First-principles data

AsSCl (P21/c); HSE06+D3; net moment: 0.00 μB/formula unit
WV2S5Te (Cm); rVV10 (remark: another spin order may be lower); magnetic moment per formula unit: 1.01 μB
Al24WB7N32 (P1); r2SCAN (remark: the magnetic order is undecided); net moment per formula unit: 1.00 μB
MoRe4N3 (P63/mmc); r2SCAN; total spin moment per formula unit: 0.00 μB
Sr3Co2O5Cl2 (I4/mmm); r2SCAN; total magnetic moment per formula unit: 0.00 μB
Mo3VSe3Te5 (P3m1); LDA (remark: another spin order may be lower); net moment: 0.77 μB per formula unit
Cu2VTe2 (I-42d); HSE06+D3; total magnetic moment per formula unit: 0.00 μB
Fe7Co16BeSn7P (I4mm); r2SCAN; magnetic moment: 43.00 μB/formula unit
Mg2FeH6 (Fm-3m); r2SCAN; total magnetic moment: 0.00 μB/formula unit
FeRu4CoAl6 (Amm2); PBEsol (remark: not the ground state); net magnetic moment: 2.13 μB per formula unit
β-Sr2CrO4; r2SCAN+U (remark: the magnetic order is undecided); magnetic moment per formula unit: 0.00 μB
MnFe2Sn (P4/mmm); rVV10; magnetic moment: 0.92 μB/formula unit